Formula	Symmetry	System	Method	Remark	Result
Mo3P	Pm-3n, no. 223	-	r2SCAN	doubtful	near-Fermi-level density of states (DOS, window half-width ≈ 0.2 eV) 0.512 states/eV per atom
Cs2TaI6	Fm-3m	(111) surface, 6.6 Å film	r2SCAN	-	near-Fermi-level density of states (DOS, window half-width ≈ 0.2 eV) 1.215 states/eV per atom
Y2ZnGe3	P-6m2	-	PBEsol	-	near-Fermi-level density of states (DOS, window half-width ≈ 0.2 eV) 0.264 states/eV per atom; GH 48.39 GPa; VRH Young's modulus 121.2 GPa; ħω_p (directional average) 3.746 eV; in-plane Drude plasma frequency 4.150 eV; c-axis Drude plasma frequency 2.765 eV
BaSb2O6	P4/mmm, no. 123	(001) in-plane biaxial strain of +1%	AM05	-	near-Fermi-level density of states (DOS, window half-width ≈ 0.2 eV) 0.251 states/eV per atom
Sr3Bi2O	Cmcm	(110) surface, 11.3 Å film	r2SCAN	doubtful: the k-mesh, or the interpolation on it, may be too coarse	near-Fermi-level density of states (DOS, window half-width ≈ 0.2 eV) 0.138 states/eV per atom
V3Ir3Ge2Si	P-62m, no. 189	-	PBEsol	-	near-Fermi-level density of states (DOS, window half-width ≈ 0.2 eV) 0.957 states/eV per atom; spin polarization P close to the Fermi level 44.37 %; largest local magnetic moment (spin contribution) 1.158 μB
vulcanite CuTe	Pmmn, no. 59	-	optPBE-vdW	doubtful	near-Fermi-level density of states (DOS, window half-width ≈ 0.2 eV) 0.380 states/eV per atom
Cr2MoVN4	P-6m2, no. 187	(0001) in-plane biaxial strain of -2.25%	vdW-DF2	-	near-Fermi-level density of states (DOS, window half-width ≈ 0.2 eV) 0.548 states/eV per atom; strain energy 18.25 meV per atom; avg. in-plane stress (+ = tension) -14.22 GPa
Ni2AuGa	P4/mmm	+2.4% biaxial strain in the (001) plane	HSE06	-	near-Fermi-level density of states (DOS, window half-width ≈ 0.2 eV) 0.180 states/eV per atom; mean Fermi velocity ⟨vF⟩ 5.198 10⁵ m/s; strain energy 7.898 meV per atom; avg. in-plane stress (+ = tension) 3.663 GPa
CoPtPd2Si5	P3m1, no. 156	ε_[0001] = -1.5%, uniaxial	HSEsol+SOC	-	near-Fermi-level density of states (DOS, window half-width ≈ 0.2 eV) 0.289 states/eV per atom; strain energy 1.497 meV per atom; uniaxial normal stress (compression negative) -2.162 GPa
HfAu4	I4/m, no. 87	+1% uniaxial deformation along [001], cell otherwise fixed	r2SCAN	-	near-Fermi-level density of states (DOS, window half-width ≈ 0.2 eV) 0.266 states/eV per atom
Hg3Cu	I4/mmm, no. 139	-	HSE06	-	near-Fermi-level density of states (DOS, window half-width ≈ 0.2 eV) 0.274 states/eV per atom
Rh2NiAl	Fm-3m, no. 225	-	HSE06	-	near-Fermi-level density of states (DOS, window half-width ≈ 0.2 eV) 0.543 states/eV per atom; spin polarization P close to the Fermi level -79.32 %; largest local magnetic moment (spin contribution) 1.333 μB
TaPdGe	P-6m2	-	SCAN	doubtful: the cell isn't fully relaxed	near-Fermi-level density of states (DOS, window half-width ≈ 0.2 eV) 0.634 states/eV per atom; mean Fermi velocity ⟨vF⟩ 4.476 10⁵ m/s
ordered In0.5Al0.5	Pmmn, no. 59	-	HSE06	-	near-Fermi-level density of states (DOS, window half-width ≈ 0.2 eV) 0.356 states/eV per atom; mean Fermi velocity ⟨vF⟩ 13.09 10⁵ m/s
Ag2SnSbSe4	P2/m, no. 10	(001) in-plane biaxial strain of -3.6%	HSE06	-	near-Fermi-level density of states (DOS, window half-width ≈ 0.2 eV) 0.149 states/eV per atom
TaWMo2As4	Amm2, no. 38	cell parameters taken from TaWMo2P4	r2SCAN	-	near-Fermi-level density of states (DOS, window half-width ≈ 0.2 eV) 0.344 states/eV per atom
TiIrCu4	F-43m, no. 216	biaxially strained by +2.4% in the (001) plane, cell otherwise fixed	PBEsol	-	near-Fermi-level density of states (DOS, window half-width ≈ 0.2 eV) 0.825 states/eV per atom; strain energy 19.36 meV per atom; avg. in-plane stress (+ = tension) 9.843 GPa
PtAgCuAl3	Pmm2, no. 25	-	r2SCAN	-	near-Fermi-level density of states (DOS, window half-width ≈ 0.2 eV) 0.370 states/eV per atom; ħω_p (directional average) 7.052 eV; direction-averaged ρλ 9.669 10⁻¹⁶ Ω m²
Ba2SrAg	P4/mmm, no. 123	-	WC	-	near-Fermi-level density of states (DOS, window half-width ≈ 0.2 eV) 0.989 states/eV per atom; mean Fermi velocity ⟨vF⟩ 2.889 10⁵ m/s
L21 MnFe2Si	-	(001) in-plane biaxial strain of +3%	HSE06	-	near-Fermi-level density of states (DOS, window half-width ≈ 0.2 eV) 0.401 states/eV per atom; spin polarization P close to the Fermi level -26.83 %; largest local magnetic moment (spin contribution) 3.220 μB
Ru4FeIr4	I4/mmm, no. 139	(1 0 1) surface plane, 3.4-Å-thick slab	r2SCAN	-	near-Fermi-level density of states (DOS, window half-width ≈ 0.2 eV) 1.094 states/eV per atom; spin polarization P close to the Fermi level -2.82 %; largest local magnetic moment (spin contribution) 3.241 μB
Ag5Se2S	Imm2, no. 44	(1 0 0) surface plane, 8.8-Å-thick slab	r2SCAN	-	near-Fermi-level density of states (DOS, window half-width ≈ 0.2 eV) 0.441 states/eV per atom
TaGe	Cmcm, no. 63	cell parameters taken from HfGe	r2SCAN	-	near-Fermi-level density of states (DOS, window half-width ≈ 0.2 eV) 0.613 states/eV per atom; ħω_p (directional average) 5.285 eV; direction-averaged ρλ 10.57 10⁻¹⁶ Ω m²
Nb3Ru	Immm, no. 71	-	r2SCAN	-	near-Fermi-level density of states (DOS, window half-width ≈ 0.2 eV) 0.578 states/eV per atom; mean Fermi velocity ⟨vF⟩ 5.386 10⁵ m/s; ħω_p (directional average) 5.960 eV; direction-averaged ρλ 9.726 10⁻¹⁶ Ω m²
Hf4AuC2P	P-6m2, no. 187	(11-20) surface plane, 8.3-Å-thick slab	optPBE-vdW	-	near-Fermi-level density of states (DOS, window half-width ≈ 0.2 eV) 0.323 states/eV per atom
Cu5SbTe2	I4/mmm, no. 139	cell parameters taken from Ni5SbTe2	SOGGA	-	near-Fermi-level density of states (DOS, window half-width ≈ 0.2 eV) 0.335 states/eV per atom
Zr3Ir2RhIn3	P-62m, no. 189	-	optB88-vdW	-	near-Fermi-level density of states (DOS, window half-width ≈ 0.2 eV) 0.542 states/eV per atom
NbSe5	Cmcm, no. 63	nanosheet, 3-layer	HSE06+D3(BJ)	-	near-Fermi-level density of states (DOS, window half-width ≈ 0.2 eV) 0.229 states/eV per atom
Ta5W2	I4/mmm, no. 139	-	MS1	-	near-Fermi-level density of states (DOS, window half-width ≈ 0.2 eV) 0.938 states/eV per atom
LaCoSi	I4_1md, no. 109	-	r2SCAN	-	near-Fermi-level density of states (DOS, window half-width ≈ 0.2 eV) 0.748 states/eV per atom
MgRu2B2	P4/mbm	-	vdW-DF3-opt2	-	near-Fermi-level density of states (DOS, window half-width ≈ 0.2 eV) 0.410 states/eV per atom